chalcopyrite copper aluminum sulfide (I$\bar{4}$2d), +3% uniaxial strain along [001], other dimensions held / r2SCAN+D3(BJ) / energy relative to the unstrained cell: 6.302 meV/atom / uniaxial stress, positive in tension: 3.676 GPa
CdSiN$_2$ (I$\bar{4}$2d), -2.25% biaxial strain in the (001) plane, other dimensions held / PET-OMAD-S (machine-learned potential) / energy relative to the unstrained cell: 16.17 meV/atom / mean in-plane stress, positive in tension: -10.35 GPa
HfZrSn$_2$S$_8$ (P2/m), +6.75% shear strain between [100] and [010] / r2SCAN+D3(BJ) / energy relative to the unstrained cell: 13.92 meV/atom / shear stress: 2.876 GPa
high-pressure clinoenstatite (MgSiO3) (C2/c), -2.25% biaxial strain in the (001) plane / AM05 / energy relative to the unstrained cell: 8.076 meV/atom / mean in-plane stress, positive in tension: -5.551 GPa
Zr2Ta2SiGe (Imma), +1% biaxial strain in the (001) plane / PET-OMAD-S (machine-learned potential) / energy relative to the unstrained cell: 3.095 meV/atom / mean in-plane stress, positive in tension: 2.689 GPa
Hf$_5$RhRu$_4$ (P4/mmm), +1% biaxial strain in the (001) plane / PBEsol / energy relative to the unstrained cell: 4.114 meV/atom / mean in-plane stress, positive in tension: 4.076 GPa
lead(IV) oxide (Pnma), +1.5% biaxial strain in the (010) plane, other dimensions held / PBEsol / energy relative to the unstrained cell: 3.461 meV/atom / mean in-plane stress, positive in tension: 3.128 GPa
RbSrCO$_3$F (P$\bar{6}$m2), +2% biaxial strain in the (10-10) plane, other dimensions held / r²SCAN / energy relative to the unstrained cell: 4.603 meV/atom / mean in-plane stress, positive in tension: 2.092 GPa
Pb$_2$SnS$_3$ (Immm), +1.5% biaxial strain in the (010) plane / AM05 / energy relative to the unstrained cell: 5.194 meV/atom / mean in-plane stress, positive in tension: 2.077 GPa
PtNi7 (P-6m2), +2.4% biaxial strain in the (0001) plane / PBEsol (remark: doubtful) / energy relative to the unstrained cell: 15.42 meV/atom
Ba$_3$MgO (Pm$\bar{3}$m), +2% biaxial strain in the (001) plane / SevenNet-0 (machine-learned potential) / energy relative to the unstrained cell: 3.566 meV/atom / mean in-plane stress, positive in tension: 0.772 GPa
chalcopyrite AgInSe2 (I-42d), +1% biaxial strain in the (110) plane / PBEsol / energy relative to the unstrained cell: 1.288 meV/atom / mean in-plane stress, positive in tension: 0.755 GPa